MnO(SO4) [Pnma] / HSE06 hybrid DFT / sizes of the largest moments within atomic spheres (Mn): 2.29 μB
Cu₂O₅Ru [C2/m] / r2SCAN+U / volume: 13.3 Å³/atom
GaSe [Amm2] / HSE06+D3(BJ) / calculated band gap: 1.86 eV; vs measured: GaSe (phase not stated): band gap 2.09 eV (298 K)
Al₈HfMn₄ [I4/mmm] / r2SCAN meta-GGA / states at the Fermi level: 0.46 per eV per atom